## CuF6Pb (P-1)
DFT-r2SCAN results
CBM effective mass: 1.70 m₀

## KPSn (P63mc)
DFT (LDA) results
CBM effective mass: 0.31 m₀

## CuNbO3 (Pnma)
DFT-r2SCAN results
CBM effective mass: 0.60 m₀

## BrCsIRb (Imm2)
DFT-PBEsol results
CBM effective mass: 0.35 m₀

## strontium germanate (P21/c)
DFT-r2SCAN results
CBM effective mass: 0.44 m₀

## Cd2OS (Cmc21)
DFT-r2SCAN results
CBM effective mass: 0.13 m₀

## sodium hexachlorotitanate (P-3m1)
DFT-r2SCAN results
remark: doubtful
CBM effective mass: 2.28 m₀

## Ge2Li2NbRu2Ta (P-4m2)
DFT-r2SCAN results
CBM effective mass: 0.39 m₀

## F6HgTlY (P312)
DFT-r2SCAN results
CBM effective mass: 1.20 m₀

## Ba3Cu4O20SrY8 (Pm)
DFT-r2SCAN results
CBM effective mass: 10.00 m₀

## K2O4PbSn (Pmn21)
DFT-r2SCAN results
CBM effective mass: 0.72 m₀

## Cl12Ge5Mn (C2/m)
r2SCAN+U+rVV10 results
CBM effective mass: 0.59 m₀

## gadolinium vanadate (I41/amd)
PBEsol+U results
CBM effective mass: 1.09 m₀

## Sn3Sb4 (P-43m)
r2SCAN+rVV10 results
CBM effective mass: 0.25 m₀

## CaAg2S2 (P-3m1)
r2SCAN+rVV10 results
CBM effective mass: 0.20 m₀

## O4Ra3Sr3Te2 (P-1)
DFT-r2SCAN results
CBM effective mass: 0.31 m₀